DFT results

HoIr3Ge7 (space group R-3c), (10-11) surface | r²SCAN+rVV10 | surface energy 1.6 J/m²
ScMgCo4(110) surface (space group F-43m, No. 216), top layer a half-occupied layer of Co, then ScMgCo2 | r2SCAN | surface energy 2.1 J/m²